DFT results

1. B2 HfNi (Pm-3m): DFT (r2SCAN) volume of the conventional unit cell (Z = 1) 31.37 Å³
2. Rb2S3 (Cmc21): r²SCAN+rVV10 unit-cell volume (20 atoms) 589.4 Å³
3. SnV (P213): hybrid DFT (HSE06) unit-cell volume 139.0 Å³, number of formula units Z 4
4. NiSbSe4 (P2/m): DFT (PBEsol) unit cell volume 124.6 Å³, number of atoms in the cell 6, volume per atom 20.76 Å³
5. Fr2CdPbPo4 (C2): r²SCAN+rVV10 volume of the conventional unit cell 718.4 Å³, number of formula units Z 2
6. S6Sc5 (C2/m): DFT (r2SCAN) volume of the unit cell 418.9 Å³, number of atoms in the cell 22
7. trigonal Te (P3121): B3LYP (remark: it relaxed far from the starting structure) unit cell volume (3 atoms) 148.0 Å³
8. ZrMo2S8 (P-3m1): rev-vdW-DF2 conventional cell volume (11 atoms) 274.7 Å³, volume per atom 24.98 Å³
9. AuNb2Ta6 (C2/m): DFT (r2SCAN) unit-cell volume 321.7 Å³, number of formula units Z 2, volume per atom 17.87 Å³
10. CrPPt4Rh (P4/mmm): DFT (r2SCAN) cell volume (Z = 1) 103.8 Å³
11. BaSr4 (R-3m): DFT (PBEsol) volume of the unit cell (hexagonal axes) 787.7 Å³, number of formula units Z 3
12. ordered Cd0.5Hg0.5Te (P3m1): DFT (PBEsol) unit cell volume 136.9 Å³, number of atoms in the cell 4, volume per atom 34.23 Å³
13. rock-salt RbH (Fm-3m): r²SCAN+D4 unit cell volume (8 atoms) 211.4 Å³
14. Br4CdK2 (C2/m): DFT (LDA) (remark: doubtful: it relaxed to a cell whose proportions differ from the given one's by over 8%) volume of the conventional unit cell 404.7 Å³, number of atoms in the cell 14
15. Ta4BTe (Cmcm): DFT (PBE) volume of the conventional unit cell 431.0 Å³, number of formula units Z 4
16. Co2Fe (C2/m): MEAM (force field) unit cell volume 136.5 Å³, number of atoms in the cell 12